1. RhSrTeO6 (space group P-31c, no. 163): r2SCAN meta-GGA abs(m_spin) on Rh (SOC) 0.51 μB, total spin moment M_spin with spin–orbit coupling (SOC) 0.99 μB per formula unit
2. Pt2NiCr (space group I4/mmm, no. 139): r2SCAN meta-GGA abs(m_spin) on Cr (SOC) 2.94 μB, abs(m_spin) on Ni (SOC) 0.78 μB
3. NpPdLi2O6 (space group R3, no. 146): r2SCAN meta-GGA abs(m_spin) on Np (SOC) 0.95 μB, total spin moment M_spin with spin–orbit coupling (SOC) 0.95 μB per formula unit
4. NiPt (space group C2/m): r2SCAN meta-GGA abs(m_spin) on Ni (SOC) 0.92 μB, abs(m_spin) on Pt (SOC) 0.36 μB, total spin moment M_spin with spin–orbit coupling (SOC) 1.20 μB per formula unit
5. Sc4FeAu3 (space group P4/mmm): r2SCAN meta-GGA abs(m_spin) on Fe (SOC) 2.38 μB, total spin moment M_spin with spin–orbit coupling (SOC) 1.03 μB per formula unit
6. IrBi2CaO8 (space group Cmmm, no. 65): r2SCAN meta-GGA abs(m_spin) on Ir (SOC) 0.59 μB
7. MnHgNa2Br6 (space group R3, no. 146): r2SCAN+U+rVV10 abs(m_spin) on Mn (SOC) 4.53 μB
8. MnWNbTa (space group F-43m, no. 216): r2SCAN meta-GGA abs(m_spin) on Ta (SOC) 0.26 μB, abs(m_spin) on Nb (SOC) 0.31 μB, abs(m_spin) on W (SOC) 0.15 μB, abs(m_spin) on Mn (SOC) 1.43 μB, total spin moment M_spin with spin–orbit coupling (SOC) 0.71 μB per formula unit
9. Rb3NpGe2O8 (space group C2/m): r2SCAN+U abs(m_spin) on Np (SOC) 1.69 μB, total spin moment M_spin with spin–orbit coupling (SOC) 1.88 μB per formula unit
10. Ba2U2O7 (space group Imma): r2SCAN+U abs(m_spin) on U (SOC) 0.82 μB
11. NbZr2Te6 (space group C2/m, no. 12): r2SCAN+rVV10 abs(m_spin) on Nb (SOC) 0.41 μB
12. Ti2Co2Pt2ZnAl (space group P-4m2): r2SCAN meta-GGA abs(m_spin) on Co (SOC) 1.66 μB
13. AuCo2Y6 (space group Immm, no. 71): r2SCAN meta-GGA abs(m_spin) on Co (SOC) 1.08 μB
14. CuPt2Ni3 (space group C2/m, no. 12): r2SCAN meta-GGA abs(m_spin) on Pt (SOC) 0.28 μB, total spin moment M_spin with spin–orbit coupling (SOC) 2.91 μB per formula unit
15. Sn2Co2Ca2C (space group C2/m, no. 12): r2SCAN meta-GGA abs(m_spin) on Co (SOC) 0.68 μB
16. MnZr5Sb3 (space group P-62m, no. 189): r2SCAN meta-GGA abs(m_spin) on Mn (SOC) 3.38 μB